Calculations on CaMgCl4 (P2/m) with r2SCAN+rVV10 yield a computed energy band gap of an isolated layer of 6.24 eV. With HSE06 hybrid DFT, we obtain for Ge4SeS3 (P-1) a computed energy band gap of an isolated layer of 2.34 eV. With r2SCAN+rVV10, we obtain for NbSe2 (P-3m1) a computed energy band gap of an isolated layer of 0.00 eV. Calculations on ZrSbS4 (C2/m) with r2SCAN+rVV10 yield a computed energy band gap of an isolated layer of 0.00 eV. Calculations on NaU2O2Br6 (Immm) with HSE06 hybrid DFT yield a computed energy band gap of an isolated layer of 1.29 eV. Calculations on PtBr (R-3m) with r2SCAN+rVV10 yield a computed energy band gap of an isolated layer of 1.52 eV, a computed minimum direct band gap of the monolayer of 1.70 eV and a computed monolayer band gap with spin-orbit coupling of 1.48 eV. With HSE06 hybrid DFT, we obtain for Gd2GeBr2 (P-3m1) a computed energy band gap of an isolated layer of 0.58 eV. Calculations on GaTe (R3m) with HSE06 hybrid DFT yield a computed energy band gap of an isolated layer of 2.25 eV. With r2SCAN+rVV10, we obtain for AuBrCl (P21/c) a computed energy band gap of an isolated layer of 0.00 eV. With HSE06 hybrid DFT, we obtain for C12H10Cd2N16 (P-1) a computed energy band gap of an isolated layer of 2.37 eV. Calculations on CuSbS2 (Pnma) with HSE06 hybrid DFT yield a computed energy band gap of an isolated layer of 1.79 eV. Calculations on CrTe3 (P2_1/c) with HSE06 hybrid DFT yield a computed energy band gap of an isolated layer of 1.24 eV.